Calculated properties

Q: What does r²SCAN give for tetragonal PdAl4Si (palladium aluminum silicide) (space group No. 141)?
A: The conventional cell volume (24 atoms) is 416.8 Å³.